DFT results

YMgAu2(100) surface in Fm-3m, outermost layer 2 Au, subsurface YMg by r2SCAN -> work function 4.40 eV
MgIn2Al in I-4m2 by r2SCAN -> colour CIELAB (L*) 96, colour CIELAB (a*) 0.00, colour CIELAB (b*) 0.00, colour CIELAB (C*) 0.00
Pd5B2(100) surface in C2/c, outermost layer half a layer of Pd, subsurface Pd and B by r2SCAN -> tensile surface stress averaged over directions 1.5 N/m
rock-salt zirconium monoarsenide by r2SCAN (remark: metallic, and in good metals electrons carry most of the heat) -> electronic thermal conductivity by Wiedemann Franz at 300 K (PBEsol) 22 W/(m K), bulk over shear modulus 1.86, longitudinal sound speed 5.65 km/s, transverse sound speed 3.16 km/s, mean sound speed 3.52 km/s, Debye temperature 384 K, minimum lattice thermal conductivity 0.89 W/(m K)
MnSiB in I4mm by HSE06 -> complexity factor of the electrons in HSE06 2.6, electron mass in HSE06, in the lightest direction 0.52 mₑ, electron mass in HSE06, in the heaviest direction 0.75 mₑ, least vertical distance from the electrons' band to the next, near its edge, in HSE06 1.08 eV, assured complexity factor of the electrons in HSE06 2.6, assured density-of-states mass of the electrons in HSE06 1.25 mₑ
KYTeSe in R3m by r²SCAN+rVV10 shifted to the HSE06 gap -> calculated onset above band gap 0.95 eV, onset of direct absorption at 10 per μm 3.12 eV, direct absorption at 589 nm 0.00 per μm, efficiency of an ideal solar cell 0.5 μm thick by direct absorption 2.6 %
ordered K0.5Na0.5Cl in R-3m by HSE06 -> calculated least direct gap 6.54 eV, calculated band gap with spin-orbit coupling 6.50 eV
RhPd3Cu12 in P4/mmm by r2SCAN -> electrons per atom (filled shells, Rh 4d) 8.7, band centre from the Fermi level (filled shells, Rh 4d) -2.09 eV, electrons per atom (filled shells, Pd 4d) 9.5, band centre from the Fermi level (filled shells, Pd 4d) -2.98 eV, electrons per atom (filled shells, Cu 3d) 9.8, band centre from the Fermi level (filled shells, Cu 3d) -2.53 eV
I4/mmm TiAl3(001) on F-43m ZnSe(110) by r²SCAN+rVV10 -> shortest distance across 2.64 Å, interface dipole -0.110 eV
AgBiS2 in C2/c by r2SCAN -> band centre from the valence band top (filled shells, S 3p) -2.82 eV
NiIr2Se4 in C2/m, uniaxial strain ε = -2.4% along [001] by r²SCAN+rVV10 -> density of states within about 0.2 eV of the Fermi level 0.677 states/eV per atom
AgCrHfSe4 in Imma by r2SCAN -> electron density of states mass 0.83 m_e, effective density of conduction states at 300 K 1.9e+19 per cm³, distance to the next conduction band of its spin 0.01 eV, hole mass 0.62 m_e, hole density of states mass 1.1 m_e, effective density of valence states at 300 K 2.8e+19 per cm³
Ba6Ir2Au in P-31m by r2SCAN -> states at the Fermi level per eV per atom of its element (Ba 5d) 0.48, states at the Fermi level per eV per atom of its element (Ir 5d) 0.14, states at the Fermi level per eV per atom of its element (Au 5d) 0.015
Sr4LaMn5O13 in Pm by r²SCAN+U -> elastic constant (C46) -0.9 GPa
AcSBr in P4/nmm, uniaxial strain ε = +1.2% along [001] by r2SCAN -> energy relative to the unstrained cell 1.093 meV/atom, uniaxial stress, positive in tension 0.904 GPa
Ta2B(001) (I4/mcm)/AgLaOS(001) (P4/nmm) by r²SCAN+rVV10 -> shortest distance across 2.74 Å, interface dipole 1.73 eV
C14H10N4 in P2_1/c by r2SCAN -> r2SCAN gap without the coupling 4.33 eV
Mn4P6N12S in I-43m by r2SCAN -> calculated band gap 3.20 eV
Bi2FeGaO6 in P1 by Boltzmann equation in the hybrid HSE06 (remark: without scattering by spins) -> ratio of the lattice thermal conductivity in HSE06 at 300 K in the best direction to that in the worst 2.27, lattice thermal conductivity in HSE06 at 300 K in the worst direction 1.53 W/(m K), mean lattice thermal conductivity at 300 K by the Boltzmann equation in HSE06 2.51 W/(m K)
sodium sulfide in P6_3/mmc by r2SCAN -> energy of formation -1.18 eV per atom [experiment: Na2S (cubic, Fm-3m): formation enthalpy = -372 kJ/mol (298 K)]
C10H14Cu2I2N4Se2 in P2_1/c, V_H defect, site multiplicity 4, Wyckoff letter e, coordinates 0.42 0.17 0.08 by DD-RSH-CAM -> transition level above valence band (0/-1) 3.13 eV, transition level below conduction band (0/-1) 1.81 eV
FrClO4 in P4_2/nmc by r2SCAN -> calculated band gap 6.19 eV
CaSb2F8 in C2/m by r²SCAN+rVV10 and r²SCAN -> strongest infrared line 335 cm-1, strongest infrared line's intensity 1021 km/mol, total infrared intensity 3854 km/mol, highest polar longitudinal frequency 602 cm-1
K3GeO3(NH2) in P-1 by r2SCAN -> bulk over shear modulus 2.08, longitudinal sound speed 4.49 km/s, transverse sound speed 2.43 km/s, mean sound speed 2.71 km/s, Debye temperature 329 K, minimum lattice thermal conductivity 0.86 W/(m K)
BaCdGeSe4 in Ama2 by r²SCAN with spin–orbit coupling -> r2SCAN gap with the coupling 1.90 eV [experiment: BaCdGeSe4 (orthorhombic): band gap = 1.77 eV]
4H-strontium manganite by r²SCAN+U -> nearest neighbours (Mn–O) 1.88 Å, nearest neighbours (Sr–O) 2.72 Å
Ca6MgGa5 in Cmmm by r2SCAN -> energy of formation -0.42 eV per atom
NiAs-type NbS in P63/mmc, (10-10) surface, 16.9 Å film by HSE06 -> density of states within about 0.2 eV of the Fermi level 0.464 states/eV per atom
Ga5AlPAs5 in P3m1 by HLE17 -> hole mass (harmonic mean over directions) 0.165 m_e
BaMgTe2 in Pnma by r²SCAN+rVV10 -> energy of formation -1.54 eV per atom
CsKReS4 in P2_1/m by r²SCAN+rVV10 -> quadrupole coupling size (K) 1.84 MHz, highest NQR line (K) 1.01 MHz, field gradient Vzz (Re) -2.67 ×10²¹ V/m², field gradient's asymmetry (Re) 0.40, quadrupole coupling size (Re) 125 MHz, highest NQR line (Re) 36.4 MHz
CsAlS2 in C2/c, +2.4% uniaxial strain along [010], other dimensions held by PBEsol -> lowest optical phonon at the zone centre (negative if imaginary) 34.59 cm⁻¹, mean electronic relative permittivity 3.549, long-wavelength refractive index (mean over directions) 1.884